NbRuB₂ (011) (No. 26) by DFT-PBEsol -> surface formation energy 2.88 J m⁻²
Pt₂Pd₇ (112̄0) (No. 162), 7.1 Å film by DFT-PBEsol -> surface formation energy 1.99 J m⁻²